At the r2SCAN level, rhombohedral Al2SrAs2O7 (R32) shows a magnitude of CQ(Al) of 5.53 MHz, a highest Al NQR frequency of 1.66 MHz, an EFG tensor eigenvalue Vzz for As of -26.3 ×10²¹ V/m², an As-site field-gradient asymmetry parameter of 0.00, a magnitude of CQ(As) of 197 MHz and a highest As NQR frequency of 98.7 MHz. According to r²SCAN+U, Ba2PuTcO6 (Fm-3m) has a magnitude of CQ(Tc) of 3.98 MHz, a highest Tc NQR frequency of 0.650 MHz, an EFG tensor eigenvalue Vzz for O of 3.82 ×10²¹ V/m², an O-site field-gradient asymmetry parameter of 0.09, a magnitude of CQ(O) of 2.36 MHz and a highest O NQR frequency of 0.708 MHz. According to r2SCAN, hexagonal MgSr3H8 (P63mc) has a magnitude of CQ(Mg) of 2.39 MHz and a highest Mg NQR frequency of 0.717 MHz. At the r2SCAN level, trigonal YGdCs2O4 (P-3m1) shows a magnitude of CQ(Gd) of 611 MHz, a highest Gd NQR frequency of 306 MHz, an EFG tensor eigenvalue Vzz for Y of 10.6 ×10²¹ V/m² and an Y-site field-gradient asymmetry parameter of 0.00.